Calculated properties

Task: estimate the r2SCAN+rVV10 result for NbHTeS [R3m, no. 160].
Answer: volume 17.5 Å³/atom

Task: estimate the r2SCAN meta-GGA result for the Mg2VN3 (1 1 1) surface [C2/c, no. 15] (terminated by N over Mg2VN2).
Answer: surface energy 1.49 J/m2

Task: estimate the HSE06 with spin–orbit coupling result for the CdMgS (68.75% Cd)/GeSn (9.375% Sn) heterojunction, (110) orientation, at the in-plane lattice constant of Ge0.90625Sn0.09375.
Answer: hole barrier from the first layer into the second -2.324 eV, computed first layer's gap 2.701 eV and computed second layer's gap 0.363 eV

Q: What does r2SCAN+U give for LaCuNb2O7Cl [P4/mmm, no. 123]?
A: The energy above hull is 46 meV/atom and the density is 5.05 g/cm³.

Q: What does DFT (PBEsol) give for RuRh2In3 [I4/mmm, no. 139]?
A: The volume is 16.2 Å³/atom.

Q: What does r2SCAN+rVV10 give for ordered AgTe0.5S0.5 [Cm, no. 8]?
A: The hole mass (at 3° from [10−1]) is 0.32 m_e, the hole mass (at 17° from [101]) is 0.82 m_e and the hole mass (along b) is 1.4 m_e.

Task: estimate the HSE06 with spin–orbit coupling result for electrons in nevskite (BiSe) [P-3m1].
Answer: Seebeck coefficient at 600 K (doping 1e+18 per cm³) -31 μV/K, Seebeck coefficient at 600 K (doping 1e+19 per cm³) -35 μV/K and Seebeck coefficient at 600 K (doping 1e+20 per cm³) -59 μV/K

Q: What does r2SCAN meta-GGA give for Lu3Y5O12 [P1, no. 1] (remark: signs depend on the cell's orientation)?
A: The second-harmonic coefficient (d14) is -0.02 pm/V, the second-harmonic coefficient (d31) is 0.01 pm/V, the second-harmonic coefficient (d33) is 0.01 pm/V and the second-harmonic coefficient (d32) is 0.00 pm/V.

Q: What does r2SCAN with HSE06 band edges give for interstitial gallium in GaP?
A: The zero phonon line (electron capture at charge +2) is 1.72 eV, the relaxation energy (electron capture at charge +2) is 0.09 eV, the emission peak if radiative (electron capture at charge +2) is 1.63 eV and the emission width at 300 K (electron capture at charge +2) is 0.16 eV.

Q: What does r2SCAN+rVV10 give for Tl2ZnSnTe4 [I-42m, no. 121]?
A: The shear modulus is 16 GPa and the Young's modulus is 41 GPa.

Q: What does r2SCAN with HSE06 band edges give for substitutional oxygen on the fluorine site in RhF3 [R-3c, no. 167] (in the growth that favours it most)?
A: The formation energy with Fermi level at valence band top (charge 0) is 0.39 eV and the formation energy with Fermi level at valence band top (charge -1) is 2.97 eV.

Q: What does r2SCAN+rVV10 give for the Ra(NO3)2 (0 0 1) surface [Pnma, no. 62]?
A: The surface energy is 0.27 J/m2.

Task: estimate the r2SCAN meta-GGA result for TiCuGa [Cmcm, no. 63].
Answer: states at the Fermi level per eV per atom of its element (Ti 3d) 0.89, states at the Fermi level per eV per atom of its element (Cu 3d) 0.079, states at the Fermi level per eV per atom of its element (Ga 4s) 0.011 and states at the Fermi level per eV per atom of its element (Ga 4p) 0.15

Q: What does GAM give for the Y5Ir4Ni (1 1 0) surface [P4/mmm, no. 123] (7.1 Å film)?
A: The work function is 3.59 eV.

Q: What does r2SCAN meta-GGA give for SrPu2H8 [C2/m, no. 12]?
A: The volume is 10.9 Å³/atom.

Task: estimate the r2SCAN meta-GGA result for La4Co3GeC3 [Pm-3n, no. 223].
Answer: bulk modulus 100 GPa

Q: What does r2SCAN meta-GGA give for V2FeGe [P2_1/m, no. 11]?
A: The resistivity times mean free path along worst axis is 23.3 ×10⁻¹⁶ Ω m² and the spin polarisation of current is 15 %.

Task: estimate the r2SCAN meta-GGA result for PdIrF6 [R-3].
Answer: bulk over shear modulus 1.92, longitudinal sound speed 3.17 km/s, transverse sound speed 1.76 km/s, mean sound speed 1.96 km/s, Debye temperature 247 K and minimum lattice thermal conductivity 0.67 W/(m K)

Q: What does HSE06 with spin–orbit coupling give for AsSeS [P2_1, no. 4]?
A: The undoped Seebeck coefficient with scattering by density of states (900 K) is 247 μV/K.

Task: estimate the r2SCAN with spin–orbit coupling result for CdPb2O2At2 [C2/m].
Answer: valence spin splitting 0.00 meV, valence spin splitting coefficient α 0.00 eV Å, conduction spin splitting 0.00 meV and conduction spin splitting coefficient α 0.00 eV Å

Task: estimate the r2SCAN meta-GGA result for Cu2SF [Imma, no. 74].
Answer: daylight through a 10 nm film 77 %, width of hyperbolic range 0.00 eV and mean interband ε2 from 800 to 2500 nm 11

Task: estimate the DFT (PBEsol) result for HfSc3Ga4Sb4 [I4mm, no. 107].
Answer: lowest optical phonon at the zone centre (negative if imaginary) 41.40 cm⁻¹

Task: estimate the r2SCAN meta-GGA result for a crystalline MoTi/Al2O3 gate stack, with 2 interfacial O atoms per nm² (remark: a learned potential made the glass).
Answer: work function of the parted electrode 4.434 eV and unrelaxed work of separation 3.110 J/m²

Q: What does HSE06 hybrid DFT give for Li2GaScO4 [P2/m]?
A: The mean electron effective mass is 0.49 m_e.

Task: estimate the r2SCAN meta-GGA result for TaCr [P6_3/mmc, no. 194].
Answer: formation energy 0.11 eV/atom

Q: What does r2SCAN meta-GGA give for CdAlSbTe [R3m]?
A: The shear modulus is 13 GPa and the Young's modulus is 35 GPa.

Q: What does r2SCAN+rVV10 shifted to the HSE06 gap give for C18H20Li2O12 [P-1, no. 2]?
A: The refractive index at 589 nm (at 31° from b) is 1.50, the refractive index at 589 nm (at 13° from c) is 2.01 and the refractive index at 589 nm (at 33° from a) is 2.10.

Task: estimate the r2SCAN meta-GGA result for ZnGaSn2 [R3m, no. 160].
Answer: width of hyperbolic range 0.00 eV and mean interband ε2 from 800 to 2500 nm 83

Task: estimate the r2SCAN+D4 result for Rh2O3(II)-type In2O3 (+1.5% uniaxial strain along [010]).
Answer: static dielectric constant 13.5

Task: estimate the r2SCAN+D3(BJ) result for Fr2AgInCl6 [Fm-3m, no. 225].
Answer: mean electronic relative permittivity 3.494, long-wavelength refractive index (mean over directions) 1.869 and birefringence (extraordinary less ordinary index) 0.000

Q: What does r2SCAN+rVV10 give for La4AsPSe2 [P2/m, no. 10]?
A: The states at the Fermi level is 0.40 per eV per atom.

Q: What does r2SCAN meta-GGA give for Mn3P [I-4, no. 82]?
A: The net magnetic moment is 2.35 μB/atom.